Simulation summary

| crystal | symmetry | theory | sunlight absorbed by an opaque piece [%] | daylight through a 10 nm film [%] | width of hyperbolic range [eV] | mean interband ε2 from 800 to 2500 nm |
|---|---|---|---|---|---|---|
| Mg2Ba3Sb4 | C2/m | r²SCAN+rVV10 | 67 | 42 | 0.01 | 1.1 |
| PtPb2SrO6 | P2_1/c | DFT-r2SCAN | 75 | 76 | 0.02 | 6.8 |
| SnCd2SiAs4 | I-42m | r²SCAN+rVV10 | 65 | 48 | 0.00 | 4.8 |
| TiBa2SeS3 | Immm | r²SCAN+rVV10 | 66 | 37 | 0.00 | 2.6 |
| Zn2Eu2P3 | C2/m | DFT-r2SCAN | 66 | 45 | 0.00 | 9.0 |
| Cu3AsSeS3 | Cm | DFT-r2SCAN | 66 | 49 | 0.00 | 12 |
| BiSb2Te3 | P-3m1 | r²SCAN+rVV10 | 34 | 7 | 0.00 | 27 |
| AgTeSe3 | C2/m | r²SCAN+rVV10 | 47 | 13 | 0.00 | 6.8 |
| Ca3Zn2Ge3 | Cmcm | DFT-r2SCAN | 49 | 17 | 0.00 | 14 |
| NbTaSb4 | Cm | DFT-r2SCAN | 51 | 20 | 0.00 | 17 |
| NiBaP | P2_1/c | DFT-r2SCAN | 55 | 44 | 0.00 | 23 |